Simulation summary

[r2SCAN+rVV10 with HSE06 band edges] Cu2GaAlTe4 [I-4, No. 82], fluorine substitutional on tellurium, optimal growth conditions for forming the defect: formation energy with Fermi level at valence band top (charge +1) = 2.13 eV, formation energy with Fermi level at valence band top (charge 0) = 2.75 eV, formation energy with Fermi level at valence band top (charge -1) = 3.41 eV
[r2SCAN with HSE06 band edges] Li2Mg2(SO4)3 [Pbcn], Li on Mg's site, in the growth that favours it most (remark: further charges may be stable): formation energy with Fermi level at valence band top (charge 0) = 0.92 eV, formation energy with Fermi level at valence band top (charge -1) = 3.03 eV
[r2SCAN with HSE06 band edges] YSc3O6 [Ia-3, No. 206], fluorine substitutional on oxygen, optimal growth conditions for forming the defect (remark: further charges may be stable): formation energy with Fermi level at valence band top (charge +1) = -4.06 eV
[r2SCAN with HSE06 band edges] MgZn3S4 [P-43m, No. 215], nitrogen substitutional on sulfur, optimal growth conditions for forming the defect: formation energy with Fermi level at valence band top (charge +2) = 2.51 eV, formation energy with Fermi level at valence band top (charge 0) = 2.64 eV, formation energy with Fermi level at valence band top (charge -1) = 3.42 eV
[r2SCAN+rVV10 with HSE06 band edges] α-GeTe, tin substitutional on germanium, optimal growth conditions for forming the defect: formation energy with Fermi level at valence band top (charge 0) = 0.22 eV, formation energy with Fermi level at valence band top (charge -1) = 1.25 eV, formation energy with Fermi level at valence band top (charge -2) = 2.09 eV
[r2SCAN with HSE06 band edges] olivine-type Ca2SiS4, sulfur interstitial, optimal growth conditions for forming the defect: formation energy with Fermi level at valence band top (charge +2) = -0.44 eV, formation energy with Fermi level at valence band top (charge +1) = 0.13 eV, formation energy with Fermi level at valence band top (charge 0) = 0.95 eV, formation energy with Fermi level at valence band top (charge -1) = 3.86 eV, formation energy with Fermi level at valence band top (charge -2) = 6.16 eV
[r2SCAN with HSE06 band edges] tetragonal SiS2 [I-42d, No. 122], silicon interstitial, optimal growth conditions for forming the defect: formation energy with Fermi level at valence band top (charge +4) = -1.28 eV, formation energy with Fermi level at valence band top (charge +3) = -1.01 eV, formation energy with Fermi level at valence band top (charge +2) = -0.72 eV, formation energy with Fermi level at valence band top (charge +1) = 1.49 eV, formation energy with Fermi level at valence band top (charge 0) = 3.43 eV, formation energy with Fermi level at valence band top (charge -1) = 5.96 eV
[r2SCAN+rVV10 with HSE06 band edges] KLi2AsSe4 [I-42m, No. 121], barium substitutional on potassium, optimal growth conditions for forming the defect (remark: further charges may be stable): formation energy with Fermi level at valence band top (charge +1) = -0.79 eV, formation energy with Fermi level at valence band top (charge 0) = 0.88 eV
[r2SCAN with HSE06 band edges] BiTa7O19 [P-6c2, No. 188], bismuth interstitial, optimal growth conditions for forming the defect (remark: further charges may be stable): formation energy with Fermi level at valence band top (charge +3) = -7.16 eV, formation energy with Fermi level at valence band top (charge +2) = -3.66 eV, formation energy with Fermi level at valence band top (charge +1) = -0.42 eV, formation energy with Fermi level at valence band top (charge 0) = 3.16 eV, formation energy with Fermi level at valence band top (charge -1) = 7.00 eV
[r2SCAN with HSE06 band edges] InAl3P4 [P-43m], In vacancy, in the growth that favours it most (remark: further charges may be stable): formation energy with Fermi level at valence band top (charge +3) = 1.18 eV, formation energy with Fermi level at valence band top (charge +2) = 2.14 eV, formation energy with Fermi level at valence band top (charge +1) = 3.03 eV, formation energy with Fermi level at valence band top (charge 0) = 3.87 eV, formation energy with Fermi level at valence band top (charge -1) = 4.83 eV, formation energy with Fermi level at valence band top (charge -2) = 6.18 eV
[r2SCAN with HSE06 band edges] Bi2MgO4 [C2/m, No. 12], tin substitutional on bismuth, optimal growth conditions for forming the defect: formation energy with Fermi level at valence band top (charge 0) = 1.83 eV, formation energy with Fermi level at valence band top (charge -1) = 3.71 eV
[r2SCAN with HSE06 band edges] Ag2ZnSiS4 [Pmn21, No. 31], interstitial hydrogen, optimal growth conditions for forming the defect: formation energy with Fermi level at valence band top (charge +1) = 0.34 eV, formation energy with Fermi level at valence band top (charge -1) = 3.46 eV